crystal & method & remark & result \\
\hline
Mg(10-11) [P63/mmc] grown on TiB(001) [Pnma] & r2SCAN+rVV10 & - & interface separation energy 3.00 J m-2; minimum distance across the interface d_min 2.38 angstrom; work function difference (film minus the substrate) -0.0119 eV \\
Pt(100) [Fm-3m] grown on CsF(100) [Fm-3m] & r2SCAN+rVV10 & this method failed a lab check: work of separation & interface separation energy 0.541 J m-2 \\
MoN(10-10) [P63mc] grown on Ir(100) [Fm-3m] & r2SCAN+rVV10 & - & interface separation energy 4.35 J m-2; minimum distance across the interface d_min 1.97 angstrom \\
TiTc(110) [Pm-3m] grown on Si(110) [Fd-3m] & r2SCAN+rVV10 & this method failed a lab check: work of separation & interface separation energy 4.35 J m-2 \\
I41/a SrZnF4(101) on R-3c Al2O3(01-12) & r2SCAN+rVV10 & - & interface separation energy 1.80 J m-2; minimum distance across the interface d_min 1.81 angstrom; interface dipole potential -0.51 eV \\
Y2BiO2(001) [I4/mmm] grown on Cs2Se3(010) [Cmc21] & r2SCAN+rVV10 & this method failed a lab check: work of separation & interface separation energy 0.39 J m-2 \\
Sn(100) on BaWO4(001) (scheelite structure) & r2SCAN+rVV10 & this method failed a lab check: a work of adhesion's change between two substrates & work of interfacial separation per unit area 0.35 J m-2; work of adhesion Wad (at most 2γ_metal) 0.35 J m-2; contact angle θ 114 ° \\
NiSi2(110) [Fm-3m] grown on AlP(110) [F-43m] & r2SCAN+rVV10 & this method failed a lab check: work of separation & interface separation energy 1.65 J m-2 \\